Cs2Cd3Te4 (Ibam, No. 72); r2SCAN+rVV10 shifted to the HSE06 gap; static refractive index n(0) 2.44; ε_∞ 5.97; index of refraction n for 589 nm light 2.68; static electronic birefringence 0.013; birefringence at 589 nm 0.006; lowest photon energy with direct absorption coefficient α_dir ≥ 1 μm⁻¹ 2.61 eV
Mg8AgSn2 (C2/m, No. 12); r2SCAN; computed E_gap 0.0 eV